Computed values

WSn₃N₆ in Cmc2₁, No. 36 was studied in PET-OMAD-S (machine-learned potential), where its unit cell volume (Z = 4) equals 509.6 Å³ and its volume per atom equals 12.74 Å³. Al₃In₂Sb₅ in R3m, No. 160 was studied in HISS, where its conventional cell volume (hexagonal axes) equals 932.1 Å³ and its number of formula units Z equals 3. Within PET-OMat-S (machine-learned potential), Ni₄CdZnO₈ in F4̄3m, No. 216 is found to have a unit cell volume of 615.0 Å³, a number of formula units Z of 4 and a volume per atom of 10.98 Å³. Cd4S3O in Pm-3m was studied in r2SCAN, where its cell volume V equals 148.7 Å³ and its number of atoms in the cell equals 8. HfAu in P4/nmm was studied in r2SCAN, where its volume of the conventional unit cell equals 77.13 Å³, its number of atoms in the cell equals 4 and its volume per atom equals 19.28 Å³. AlVN in P4/nmm, No. 129 was studied in PET-MAD-S 1.6 (machine-learned potential), where its cell volume V (6 atoms) equals 65.79 Å³. Within rVV10, Ge₂Bi₂Te₅ in R3m, No. 160 is found to have a unit-cell volume (hexagonal axes, Z = 3) of 903.2 Å³ and a volume per atom of 33.45 Å³. Within BEEF-vdW, δ-tantalum nitride in Fm3̄m, No. 225 is found to have a unit cell volume of 86.40 Å³ and a number of formula units Z of 4. ZrSi4C5 in I-4 was studied in SevenNet-l3i5 (machine-learned potential), where its cell volume V equals 226.9 Å³, its number of formula units Z equals 2 and its volume per atom equals 11.34 Å³. Within PET-OMat-S (machine-learned potential), SnIn₃Au₄ in Pmm2, No. 25 is found to have a unit-cell volume of 175.8 Å³, a number of atoms in the cell of 8 and a volume per atom of 21.97 Å³. Zn₄Pt₂Sr in P4₂/mnm, No. 136 was studied in r2SCAN, where its cell volume equals 247.7 Å³ and its number of formula units Z equals 2. Within SevenNet-0 (machine-learned potential), Zn₅MgSe₆ in P3m1, No. 156 is found to have a unit cell volume (Z = 1) of 290.6 Å³. Tc₂NiO₈ in P3̄m1, No. 164 was studied in r2SCAN+U+rVV10, where its cell volume V (Z = 1) equals 163.7 Å³. Al₂B₂N₃Sb in Amm2, No. 38 was studied in LDA, where its volume of the unit cell equals 219.0 Å³ and its number of atoms in the cell equals 16. Within r2SCAN, SnNi₄Ho in F4̄3m, No. 216 is found to have a volume of the conventional unit cell (Z = 4) of 338.2 Å³. Y2MgGe2 in P4/mbm was studied in PBEsol, where its unit cell volume (Z = 2) equals 217.4 Å³. Within r2SCAN, SnCuPd₂ in P6̄m2, No. 187 is found to have a unit cell volume (Z = 1) of 72.05 Å³. Cd2Zn3Se4Te in Imm2 was studied in vdW-DF-C09, where its unit cell volume (20 atoms) equals 526.2 Å³. RbCs3BrICl2 in P4/mmm was studied in PET-OMat-S (machine-learned potential), where its conventional cell volume equals 393.1 Å³ and its number of formula units Z equals 1. GaAgKBO₄ in I4̄, No. 82 was studied in SevenNet-l3i5 (machine-learned potential), where its unit cell volume (Z = 2) equals 197.8 Å³ and its volume per atom equals 12.36 Å³. Sc10Ge3Te3 in P-62m was studied in r2SCAN, where its volume of the conventional unit cell equals 341.3 Å³, its number of formula units Z equals 1 and its volume per atom equals 21.33 Å³. Within r2SCAN+rVV10, CoCs₂O₃ in C2/m, No. 12 is found to have a unit-cell volume of 514.3 Å³ and a number of atoms in the cell of 24. NbWZrC₃ in P3m1, No. 156 was studied in MACE-MPA-0 (machine-learned potential), where its volume of the conventional unit cell equals 69.14 Å³ and its number of atoms in the cell equals 6. Within r2SCAN, Fe₃MnPu₄Si₄ in P4̄2m, No. 111 is found to have a volume of the conventional unit cell (Z = 1) of 213.6 Å³ and a volume per atom of 17.80 Å³.